Calculated properties

* LaNdCu2O2S2 (P4mm): DFT-r2SCAN (remark: 4f levels left out) energy above hull 5 meV/atom, density 6.33 g/cm³
* Mg3CdS4 (P-43m), Se on the S site, 1 in 16: DFT-r2SCAN lattice constant a 5.731 Å, mean distance from the doped site to its 4 nearest neighbours 2.570 Å, change in volume per atom 0.898 %